First-principles data

orthorhombic strontium titanium trioxide [Imma, orthorhombic], N incorporated on the O sublattice, Wyckoff site 8g, x = 0.25, y = 0.51, z = 0.25, growth conditions minimizing the defect's E$_{form}$; r2SCAN with HSE06 band edges (remark: further charges may be stable; By its imaginary polar vibration the perfect crystal would distort at 0 K, and these numbers are for the undistorted form); formation energy (E$_{F}$ = E$_{g}$/2): 1.85 eV
delafossite copper(I) gallium oxide, Cl incorporated on the O sublattice, at the defect's most favorable μ limit; r2SCAN with HSE06 band edges; formation energy (E$_{F}$ = E$_{g}$/2): 3.42 eV
hexagonal cadmium(II) selenide [P6$_{3}$mc, hexagonal], As incorporated on the Se sublattice, 2a (0, 0, 0.19), allowed μ$_{i}$ giving the lowest defect ΔH$_{f}$; r2SCAN+rVV10 with HSE06 band edges (remark: further charges may be stable); formation energy (E$_{F}$ = E$_{g}$/2): 0.95 eV
orthorhombic Mg$_{3}$WN$_{4}$ [Pmn2$_{1}$, orthorhombic], Pr incorporated on the Mg sublattice, 2a (0, 0.16, 0), allowed μ$_{i}$ giving the lowest defect ΔH$_{f}$; r2SCAN with HSE06 band edges; formation energy (E$_{F}$ = E$_{g}$/2): 0.75 eV
cubic Na$_{8}$GeAs$_{4}$ [Fd$\bar{3}$m, cubic], antisite Ge on the As sublattice, at the defect's most favorable μ limit; r2SCAN with HSE06 band edges (remark: further charges may be stable); formation energy (E$_{F}$ = E$_{g}$/2): 0.87 eV
orthorhombic distrontium silicide, Er incorporated on the Sr sublattice, 4c site (0.15, 0.25, 0.58), most favorable growth conditions for this defect; r2SCAN with HSE06 band edges (remark: further charges may be stable); formation energy (E$_{F}$ = E$_{g}$/2): -0.02 eV
Sc2CF2 [P-3m1], C vacancy, in the growth that favours it most; r2SCAN+rVV10 with HSE06 band edges (remark: further charges may be stable); formation energy (E$_{F}$ = E$_{g}$/2): -0.77 eV
Ba2MgB6O12 [R-3], Mg on Ba's site, in the growth that favours it most; r2SCAN with HSE06 band edges; formation energy (E$_{F}$ = E$_{g}$/2): 2.11 eV
orthorhombic strontium hexafluorozirconate [Cmme, orthorhombic], F self-interstitial, at the defect's most favorable μ limit; r2SCAN with HSE06 band edges; formation energy (E$_{F}$ = E$_{g}$/2): 0.48 eV
trigonal ordered Mg$_{0.5}$Hg$_{0.5}$Se [P3m1, trigonal], Hg self-interstitial, at the defect's most favorable μ limit; r2SCAN+rVV10 with HSE06 band edges (remark: further charges may be stable); formation energy (E$_{F}$ = E$_{g}$/2): 0.91 eV
tetragonal barium trisulfide [P$\bar{4}$2$_{1}$m, tetragonal], F incorporated on the S sublattice, Wyckoff 4e, fractional coordinates (0.18, 0.68, 0.48), defect formation energy minimized over allowed chemical potentials; r2SCAN+rVV10 with HSE06 band edges; formation energy (E$_{F}$ = E$_{g}$/2): 1.06 eV
Sr2Zr7O16 [R-3], Zr on Sr's site, in the growth that favours it most; r2SCAN with HSE06 band edges (remark: further charges may be stable); formation energy (E$_{F}$ = E$_{g}$/2): -1.55 eV